First-principles data

HPPtS (space group Pc) by r²SCAN => magnetic moment 0.00 Bohr magnetons per atom
La2Mn2O4P2Th (space group I4/mmm) by HSE06 => magnetic moment 0.00 Bohr magnetons per atom
CoIr5V4 (space group P4/mmm) by r²SCAN => magnetic moment 0.26 Bohr magnetons per atom
InNiO6Sr3 (space group P21/c) by r2SCAN+U => magnetic moment 0.09 Bohr magnetons per atom
InScZn (space group P63/mmc) by r²SCAN => magnetic moment 0.00 Bohr magnetons per atom
AgBr3Pb3Se4Si (space group P63) by HSE06 => magnetic moment 0.00 Bohr magnetons per atom
B3N8P3 (space group P31c) by HSE06 => magnetic moment 0.00 Bohr magnetons per atom
BiMo3Te3 (space group Imma) by r2SCAN+rVV10 => magnetic moment 0.00 Bohr magnetons per atom
SrRh3Ga2 (space group P6/mmm) by r²SCAN => magnetic moment 0.00 Bohr magnetons per atom
Gd-211 (BaCuGd2O5) by RPBE (remark: in its own antiferromagnetic order) => magnetic moment 0.00 Bohr magnetons per atom
Fe3Pd3Pt2 (space group C222) by r²SCAN => magnetic moment 1.45 Bohr magnetons per atom
InTl2 (space group P21/m) by optB86b-vdW => magnetic moment 0.00 Bohr magnetons per atom
Co3InN (space group Pm-3m) by HSE06 => magnetic moment 0.63 Bohr magnetons per atom
NbO8TiV2 (space group P2/m), pressure: 7.5 GPa by PBEsol => magnetic moment 0.24 Bohr magnetons per atom
Al3MnRh2Ti3 (space group P-62m) by r²SCAN => magnetic moment 0.00 Bohr magnetons per atom
Cr2O7Sc2 (space group C2/m) by r2SCAN+U => magnetic moment 0.00 Bohr magnetons per atom
double perovskite Ba2MoNiO6 (space group Fm-3m) by r²SCAN (remark: not the ground state) => magnetic moment 0.20 Bohr magnetons per atom
NaO4SnTl (space group Pnma) by r²SCAN => magnetic moment 0.00 Bohr magnetons per atom
Al5Co6Fe (space group Cmmm) by r²SCAN => magnetic moment 0.00 Bohr magnetons per atom
ordered PdSe0.5S0.5 (space group P-4) by r2SCAN+rVV10 => magnetic moment 0.00 Bohr magnetons per atom
InNbCu4 (space group F-43m) by r²SCAN (remark: doubtful) => magnetic moment 0.31 Bohr magnetons per atom
Mo2Se8TaV (space group P3m1), uniaxial strain ε = +1.5% along [11-20] by HSEsol => magnetic moment 0.13 Bohr magnetons per atom
La3OTi (space group Pm-3m) by PBEsol => magnetic moment 0.00 Bohr magnetons per atom
Au3HP4Si4 (space group P63mc) by r²SCAN => magnetic moment 0.00 Bohr magnetons per atom